Simulation summary

- dolomite-type SrSn(BO3)2: r²SCAN average QTAIM charge of Sr 1.70 e, average QTAIM charge of Sn 2.67 e, average QTAIM charge of B 2.42 e, average QTAIM charge of O -1.53 e
- Cs2NaAlCl6 (Fm-3m, no. 225): r²SCAN+rVV10 average QTAIM charge of Cs 0.87 e, average QTAIM charge of Na 0.89 e, average QTAIM charge of Al 2.48 e, average QTAIM charge of Cl -0.85 e
- Au5Sn2Ge2 (C2/m, no. 12): r²SCAN average QTAIM charge of Au -0.51 e, average QTAIM charge of Sn 0.74 e, average QTAIM charge of Ge 0.53 e
- Y4IrTe (Pnma, no. 62): r²SCAN average QTAIM charge of Y 1.24 e, average QTAIM charge of Ir -3.19 e, average QTAIM charge of Te -1.78 e
- barium plutonate (Pnma, no. 62): r²SCAN+U average QTAIM charge of Ba 1.57 e, average QTAIM charge of Pu 2.40 e, average QTAIM charge of O -1.32 e
- InPu2F8 (Cm, no. 8): r²SCAN+U average QTAIM charge of In 0.97 e, average QTAIM charge of Pu 2.62 e, average QTAIM charge of F -0.78 e
- Tl3Ba2PaS6 (C2/m): r²SCAN+rVV10 average QTAIM charge of Tl 0.58 e, average QTAIM charge of Ba 1.48 e, average QTAIM charge of Pa 2.32 e, average QTAIM charge of S -1.17 e
- ScCrF5 (P21/c, no. 14): r²SCAN+U average QTAIM charge of Sc 2.27 e, average QTAIM charge of Cr 1.61 e, average QTAIM charge of F -0.78 e
- Y2Zr3Rh4 (P21/c, no. 14): r²SCAN average QTAIM charge of Y 1.65 e, average QTAIM charge of Zr 1.44 e, average QTAIM charge of Rh -1.91 e
- BaAs (Immm, no. 71): r²SCAN+rVV10 average QTAIM charge of Ba 1.30 e, average QTAIM charge of As -1.30 e
- K3Bi2ScSe6 (C2/m, no. 12): r²SCAN+rVV10 average QTAIM charge of K 0.79 e, average QTAIM charge of Bi 1.20 e, average QTAIM charge of Sc 1.83 e, average QTAIM charge of Se -1.10 e
- CaMnBr4 (C2/m, no. 12): r²SCAN+U+rVV10 average QTAIM charge of Ca 1.55 e, average QTAIM charge of Mn 1.36 e, average QTAIM charge of Br -0.73 e
- YCo3Al2 (P6/mmm, no. 191): r²SCAN average QTAIM charge of Y 1.65 e, average QTAIM charge of Co -1.44 e, average QTAIM charge of Al 1.34 e
- RhGe13Si17P (Pm): r²SCAN average QTAIM charge of Rh -0.86 e, average QTAIM charge of Ge -0.19 e, average QTAIM charge of Si 0.23 e, average QTAIM charge of P -0.65 e
- AgHfGe2O7 (C2): r²SCAN average QTAIM charge of Ag 1.08 e, average QTAIM charge of Hf 2.78 e, average QTAIM charge of Ge 2.52 e, average QTAIM charge of O -1.27 e
- CsLiYCl5 (C2/c, no. 15): r²SCAN+rVV10 average QTAIM charge of Cs 0.88 e, average QTAIM charge of Li 0.91 e, average QTAIM charge of Y 2.19 e, average QTAIM charge of Cl -0.80 e
- Sr4MnN4 (Pnma, no. 62): r²SCAN average QTAIM charge of Sr 1.43 e, average QTAIM charge of Mn 0.95 e, average QTAIM charge of N -1.67 e
- NbMoB3 (Cmcm, no. 63): r²SCAN average QTAIM charge of Nb 1.45 e, average QTAIM charge of Mo 0.75 e, average QTAIM charge of B -0.73 e
- CaMgPd2Ge2 (P-3m1, no. 164): r²SCAN average QTAIM charge of Ca 1.44 e, average QTAIM charge of Mg 1.62 e, average QTAIM charge of Pd -1.06 e, average QTAIM charge of Ge -0.47 e
- IrSb2 (P21/c, no. 14): r²SCAN average QTAIM charge of Ir -0.84 e, average QTAIM charge of Sb 0.42 e
- Sc8RhPt2 (C2/m, no. 12): r²SCAN average QTAIM charge of Sc 1.35 e, average QTAIM charge of Rh -3.73 e, average QTAIM charge of Pt -3.54 e
- Mg2Si (Fm-3m): r²SCAN average QTAIM charge of Mg 1.56 e, average QTAIM charge of Si -3.11 e
- TiVCoAl (F-43m): r²SCAN average QTAIM charge of Ti 1.15 e, average QTAIM charge of V 0.12 e, average QTAIM charge of Co -2.00 e, average QTAIM charge of Al 0.72 e
- TaNb2WSe8 (Imm2, no. 44): r²SCAN+rVV10 average QTAIM charge of Ta 1.66 e, average QTAIM charge of Nb 1.51 e, average QTAIM charge of W 1.17 e, average QTAIM charge of Se -0.73 e